First-principles data

formula, symmetry, theory, result
Nb2Mo2AgCu3, P4mm, PBEsol, unit cell volume (8 atoms) 119.2 Å³; volume per atom 14.90 Å³
I2MoO, C2/m, r2SCAN+U+rVV10, unit cell volume 431.8 Å³; number of formula units Z 4
Cu9Ge4Li15O36Ti8, P-1, r2SCAN+U, unit cell volume 707.0 Å³; number of formula units Z 1
Al3O6Sc, Cm, PW91, unit cell volume 211.1 Å³; number of formula units Z 2
O6PVZn, Cm, r²SCAN, unit cell volume 208.0 Å³; number of atoms in the cell 18
Hf2TiO6, P-3m1, r²SCAN, unit cell volume (Z = 1) 92.40 Å³
MoO2S2Tl2, C2/c, r²SCAN, unit cell volume 677.9 Å³; number of atoms in the cell 28; volume per atom 24.21 Å³
NH4CuPO4·H2O, P21/c, r2SCAN+U+rVV10, unit cell volume 468.7 Å³; number of atoms in the cell 56
Ca2Ga2O2Se3, Pbcn, HSE06, unit cell volume (36 atoms) 885.2 Å³; volume per atom 24.59 Å³
BrF2HgRb, P2_1/m, r2SCAN+rVV10, unit cell volume 240.8 Å³; number of atoms in the cell 10; volume per atom 24.08 Å³
BiGePSnZn, P1, PBEsol, unit cell volume (Z = 1) 121.5 Å³; volume per atom 24.30 Å³
Bi2GeSe4, R3m, r2SCAN+rVV10, unit cell volume (hexagonal axes) 573.3 Å³; number of formula units Z 3
delta1-MoN, -, HSE06, unit cell volume 19.69 Å³; number of atoms in the cell 2
B2Re, R-3m, PBEsol, "unit cell volume (hexagonal axes, 18 atoms) 158.5 Å³; volume per atom 8.804 Å³"
Nb3Sb7, Im-3m, r²SCAN, unit cell volume (40 atoms) 962.0 Å³
Sr3Co(CN)3, P63/m, r²SCAN, unit cell volume (Z = 2) 351.6 Å³
Ba5Hf4S13, I4/mmm, r²SCAN, unit cell volume 1127 Å³; number of atoms in the cell 44
YMoW3Cu3O12, R-3, MACE-MPA-0 (machine-learned potential), unit cell volume (hexagonal axes) 700.5 Å³; number of formula units Z 3
Ge3Sn, C2/m, r²SCAN, unit cell volume 412.0 Å³; number of atoms in the cell 16; volume per atom 25.75 Å³
FeMnTa4V2, P4/mmm, SevenNet-0 (machine-learned potential), unit cell volume 237.9 Å³; number of atoms in the cell 16; volume per atom 14.87 Å³
GaNiPt2, P4/mmm, PBEsol, unit cell volume 54.08 Å³; number of atoms in the cell 4
Sc2InGaSe6, P-3m1, PBE, unit cell volume (10 atoms) 266.9 Å³; volume per atom 26.69 Å³
hcp Ni, P63/mmc, r²SCAN, unit cell volume 21.12 Å³; number of atoms in the cell 2; volume per atom 10.56 Å³
Mg2Pd3As, R-3m, rev-vdW-DF2, unit cell volume (hexagonal axes) 302.0 Å³; number of formula units Z 3